Computed values

β-N₃Na, (101̄0)-oriented surface, thickness t = 8.4 Å by LDA -> theoretical E_g 2.09 eV
Al₃BSb₇Tl₃ [R3m, #160] by SevenNet-l3i5 (machine-learned potential) -> C44 9.05 GPa, ν_VRH 0.394, polycrystalline longitudinal sound velocity 3.025 km/s, transverse sound velocity v_t of the polycrystalline aggregate 1.267 km/s, Θ_D (elastic) 135.2 K
Bi₂SrZn₂ [P3̄m1, #164] by r²SCAN+rVV10 -> optical absorption per unit volume of a small spherical particle in water between 400 and 700 nm 6.9 μm²/μm³, optical absorption per unit volume of a small spherical particle in water between 700 and 1350 nm 1.8 μm²/μm³
amorphous Al-N (50 at.% N, balance Al), Zr_Al defect, average over sites, Fermi level at the VBM, μ_Zr from ω-Zr and μ_Al from fcc Al by r²SCAN (remark: the same calculation in HSE06 failed its lab check in oxides; a learned potential made the glass) -> E_f (q = +1) -1.02 eV, E_f (q = 0) 1.28 eV, E_f (q = -1) 3.84 eV
Ag₃Cu₂PdSn₂ [Amm2, #38] by LDA -> formation energy from the elements -0.07 eV/atom
Ba2Ag4Zn2SiGe [Pmn21], 2 + 2 superlattice by r²SCAN -> D(E) averaged from about 0.4 eV below to about 0.4 eV above E_F 0.332 states/eV per atom
Rh₃Ti₅ [Im3̄m, #229] by r²SCAN -> D(E) averaged from about 0.4 eV below to about 0.4 eV above E_F 1.040 states/eV per atom
Pt6InAl [P4/mmm] by r²SCAN (remark: without LO-TO splitting) -> highest optical phonon frequency at Γ 243 cm⁻¹
CaO₃Rh [P2₁/m, #11] by r²SCAN -> volume scaling exponent of the magnetic moment 0.04, bulk modulus −V(∂P/∂V) 156 GPa
Ge₂O₇Tl₆ [P3̄, #147] by r²SCAN -> convex hull distance ΔE_hull 0.0 meV per atom, energy of cohesion 3.90 eV/atom, crystal density 7.04 g/cc, formation enthalpy with spin-orbit coupling -1.167 eV/atom
Rh3Bi2S2 [C2/m], holes by r²SCAN+SOC (remark: The undoped crystal's own electrons and holes change the coefficient by 10 μV/K or more up to 10²¹ per cm³ at 300 K, up to 10²¹ at 600 K and up to 10²¹ at 900 K, and the second set's often at heavier doping and lower temperature too. Those values, of which some even have their sign reversed, hang on the overlap, and on giving electrons and holes the same relaxation time. r2SCAN can close a real gap) -> S (600 K, doping 1e+18 cm⁻³) 4 μV/K, S (600 K, doping 1e+19 cm⁻³) 4 μV/K, S (600 K, doping 1e+20 cm⁻³) 4 μV/K, S (600 K, doping 1e+21 cm⁻³) 0 μV/K
FeMg₃Pt₄ [P4/mmm, #123] by r²SCAN -> EFG asymmetry (Fe) 0.00
Mg3ZnTe4 [P-43m] by r²SCAN and r²SCAN+rVV10 -> ε_∞ 5.57, lattice contribution to the static dielectric constant 2.40, refractive index 2.36, linear birefringence 0.000, reflectivity below the band gap 0.164, α_e 36.9 Å³ per formula unit
AlAu₂Mg₆ [Immm, #71] by r²SCAN -> product of resistivity and electron mean free path along the least favourable axis 29.3 ×10⁻¹⁶ Ω m²
Ag₂Br₈CaCe [P2/m, #10] by r²SCAN+rVV10 -> convex hull distance ΔE_hull 37 meV per atom, energy of cohesion 3.48 eV/atom, crystal density 4.68 g/cc
IrPSi [Pmn2₁, #31], (010) plane strained biaxially by +1.5% by mBEEF -> strain energy 7.762 meV per atom, average in-plane stress (tensile positive) 5.557 GPa
SrCaSb [I4/mmm] by r²SCAN -> one-dimensional √⟨u²⟩ for Ca at 0 K 5.5 pm, one-dimensional √⟨u²⟩ for Ca at 300 K 10.9 pm, one-dimensional √⟨u²⟩ for Sr at 0 K 4.7 pm, one-dimensional √⟨u²⟩ for Sr at 300 K 11.0 pm, one-dimensional √⟨u²⟩ for Sb at 0 K 4.0 pm, one-dimensional √⟨u²⟩ for Sb at 300 K 9.8 pm
CdFrLiSe₂ [I4̄m2, #119] by r²SCAN+rVV10 -> m*_DOS (electrons) 0.19 m_e, effective conduction band density of states (300 K) 2.1e+18 cm^-3, ΔE to next CB 1.68 eV, hole effective mass m_h* 1.4 m_e, hole density-of-states effective mass 1.5 m_e, N_V (300 K) 4.7e+19 cm^-3
CrO₆TiW [P4₂nm, #102], for T = 300 K by r²SCAN+U -> κ_L along a 9.3 W/mK, lattice thermal conductivity along [010] 9.3 W/mK, κ_L along c 9.3 W/mK
Pd₅Pt₃ [R3̄m, #166] by r²SCAN -> L* value 89, CIE a* 1, CIELAB yellow-blue coordinate b* 3, CIELAB chroma 3
ScHf2N [P2/m] by r²SCAN -> volume per atom 16.9 A^3/atom
CaCoF5 [C2/c] by r²SCAN+U and HSE06 -> static dielectric constant 6.9
CaNi₂O₄ [P2/c, #13] by r²SCAN+U -> convex hull distance ΔE_hull 7 meV per atom, crystal density 4.71 g/cc
Pm-3m YAg(100) on R-3m LiCoO2(10-14) by r²SCAN+rVV10 (remark: this method failed a lab check: work of separation) -> interface separation energy 3.28 J m⁻²
Ag₂Ni₂O₅ [Fmmm, #69] by r²SCAN+U -> formation energy from the elements -0.45 eV/atom
Na₂O₈PdS₂ [P1̄, #2] by HSE06 -> theoretical minimum direct energy gap 3.79 eV, theoretical band gap with SOC 3.76 eV
CoNbSn half-Heusler by r²SCAN -> static dielectric constant 34.2
Mn₃Sn [Fm3̄m, #225] by r²SCAN (remark: not the ground state) -> lowest zone-center optical phonon frequency (negative if imaginary) 138.7 cm⁻¹
RbSr4(BO3)3 [Ama2], electrons by r²SCAN+SOC -> maximum power factor per unit relaxation time (PF/τ) at 300 K 2.9 ×10¹⁰ W/(m K² s), maximum power factor per unit relaxation time (PF/τ) at 600 K 8.0 ×10¹⁰ W/(m K² s), maximum power factor per unit relaxation time (PF/τ) at 900 K 14 ×10¹⁰ W/(m K² s)
Ca₂S₄U [Pbam, #55] by r²SCAN -> m_h* (∥ c) 1.2 m_e, hole effective mass along [100] 8.0 m_e
Br₆INa₂Pd [P1, #1] by r²SCAN+rVV10 -> convex hull distance ΔE_hull 82 meV per atom, energy of cohesion 2.50 eV/atom, crystal density 4.10 g/cc, formation enthalpy with spin-orbit coupling -0.795 eV/atom
LaMgO₆SrTa [Pc, #7], N_O defect, Wyckoff position 2a at (0.5, 0.03, 0.71), chemical potentials most favourable to the defect by r²SCAN with HSE06 band edges (remark: further charges may be stable) -> ΔE_f(q = +3) with the Fermi energy at the VBM -2.35 eV, ΔE_f(q = +2) with the Fermi energy at the VBM -1.27 eV, ΔE_f(q = 0) with the Fermi energy at the VBM 2.15 eV, ΔE_f(q = -1) with the Fermi energy at the VBM 4.24 eV